Calculated properties

formula, symmetry, system, functional, result, measured
WBa₂O₅ (100), Pnma, "terminated by BaO₂ (out of BaWO₂) over O, W (out of BaWO₂) and BaO, from the bulk band edges", DFT-r2SCAN, surface EA 1.83 eV, -
ZnSi₂CN₂, P6₃mc, -, a fit to the RPA's screening (on r2SCAN's bands), range-separation parameter of the model dielectric function 1.44 Å⁻¹, -
barium bromate (Ba(BrO₃)₂), C2/c, absolute temperature 300 K, DFT-r2SCAN, size of cubic forces relative to harmonic forces in per cent for classical thermal motion 16; percent of heat-carrying phonon scattering due to four-phonon processes 16; Wigner coherence term as a percentage of total κ_L 19, -
Ga₅CuSe₈, P-42m, -, DFT-r2SCAN, average QTAIM atomic volume of Cu 15.3 Å^3; average QTAIM atomic volume of Ga 14.8 Å^3; average QTAIM atomic volume of Se 30.7 Å^3, -
C₃H₆NO₅PZn, P2₁/c, -, r2SCAN+rVV10, distance between the nearest nitrogen and hydrogen atoms 1.03 Å; distance between the nearest hydrogen and carbon atoms 1.09 Å; distance between the nearest carbon and oxygen atoms 1.25 Å; distance between the nearest phosphorus and oxygen atoms 1.51 Å; distance between the nearest zinc and oxygen atoms 1.91 Å, -
Li3IrO4, C2/m, -, DFT-r2SCAN, b-axis hole effective mass 8.1 m_e; hole mass 2° off the c-axis 9.5 m_e; hole effective mass at 2° from the a* axis 34 m_e, -
CdRbSbBr₆, P312, -, DFT-PBEsol, ⟨ε_∞⟩ 3.705; isotropically averaged refractive index n(λ → ∞) 1.925; extraordinary minus ordinary refractive index -0.239, -
Sb2Te3, R-3m, temperature: 300, HSE06+D3, "κ_L along the highest-κ_L direction (BTE, HSE06, 300 K) 2.39 W/mK; isotropic average of κ_l at 300 K in the absence of isotopic disorder (HSE06 Boltzmann transport calculation) 2.05 W/mK; 4-phonon scattering normalised by total scattering for heat-transporting modes at 300 K (phonon Boltzmann equation, HSE06 hybrid DFT) 8.2 %; phonon mean free path at 50% cumulative lattice thermal conductivity at 300 K (BTE, HSE06) 11.5 nm; κ_L along a at 300 K (HSE06, BTE) 2.39 W/mK; κ_ph,b (300 K, HSE06 BTE) 2.39 W/mK", "thermal conductivity 0.96 W/(m K) (single crystal, in the basal plane, 298 K, lattice part, p-type)"